Computed values

Ag$_{4}$SSe in P4mm by LDA => calculated E$_{g}$ 0.0 eV
scheelite-type gadolinium orthovanadate by r²SCAN => largest phonon frequency in the Brillouin zone 911 1/cm, highest zone-centre LO frequency 905 1/cm, first moment of the normalized phonon density of states 379 1/cm, Debye temperature from the first moment of the phonon density of states 726 K, widest gap in the phonon density of states 236 1/cm, energy of zero-point lattice vibrations 70.4 meV/atom
WAlB (tungsten aluminium boride) in Cmcm by r2SCAN with spin–orbit coupling (remark: The undoped crystal's own electrons and holes change the coefficient by 10 μV/K or more up to 10²¹ per cm³ at 300 K, up to 10²¹ at 600 K and up to 10²¹ at 900 K, and the second set's often at heavier doping and lower temperature too. Those values, of which some even have their sign reversed, hang on the overlap, and on giving electrons and holes the same relaxation time. r2SCAN can close a real gap. HSE06 gives these bands no gap) => relaxation-time-normalized electrical conductivity of the undoped crystal at 300 K 200 ×10¹⁸ per Ω m s, relaxation-time-normalized electrical conductivity of the undoped crystal at 600 K 200 ×10¹⁸ per Ω m s, relaxation-time-normalized electrical conductivity of the undoped crystal at 900 K 210 ×10¹⁸ per Ω m s
Zn$_{2}$Cd$_{2}$S$_{2}$SeTe in Aem2 by r²SCAN => density 5.137 g cm⁻³, avg. NN distance r$_{NN}$ 2.463 Å, lattice parameter along the a axis 8.253 Å, unit-cell parameter b 8.297 Å, cell length c 11.83 Å
Sb$_{2}$O$_{2}$(SO$_{4}$) in P2$_{1}$2$_{1}$2 by r2SCAN+rVV10 => largest phonon frequency in the Brillouin zone 1188 1/cm, highest zone-centre LO frequency 1188 1/cm, first moment of the normalized phonon density of states 425 1/cm, Debye temperature from the first moment of the phonon density of states 816 K, widest gap in the phonon density of states 215 1/cm, energy of zero-point lattice vibrations 79.1 meV/atom
ScMg$_{6}$Ag in P4/mmm by r²SCAN => electric field gradient (EFG) V$_{zz}$ at scandium nuclei 0.79 ×10²¹ V/m², quadrupole asymmetry parameter for scandium 0.00, Sc quadrupolar coupling magnitude 4.19 MHz, highest zero-field quadrupole resonance frequency of the Sc nuclei 0.897 MHz, electric field gradient (EFG) V$_{zz}$ at silver nuclei -1.49 ×10²¹ V/m², quadrupole asymmetry parameter for silver 0.00
Y$_{3}$ZnGa$_{3}$ in C2/m by r²SCAN => bulk modulus 76 GPa
YScAgGa in F-43m by r²SCAN => absorptive part of the interband relative permittivity at 0.5 eV 44, absorptive part of the interband relative permittivity at 0.75 eV 42, absorptive part of the interband relative permittivity at 1 eV 21, absorptive part of the interband relative permittivity at 1.25 eV 17, absorptive part of the interband relative permittivity at 1.5 eV 23, absorptive part of the interband relative permittivity at 2 eV 14